Computed values

Compound, Symmetry, Functional, Result
Al3 Cu2 Ru1, "P4/mmm, #123", r2SCAN, elastic constant (C11) 253 GPa; elastic constant (C12) 129 GPa; elastic constant (C13) 108 GPa; elastic constant (C33) 239 GPa; elastic constant (C44) 114 GPa; elastic constant (C66) 115 GPa
Pd2In2Al, P-3m1, r2SCAN, elastic constant (C11) 173 GPa; elastic constant (C12) 95.2 GPa; elastic constant (C13) 76.4 GPa; elastic constant (C33) 218 GPa; elastic constant (C44) 58.9 GPa; elastic constant (C14) -2.3 GPa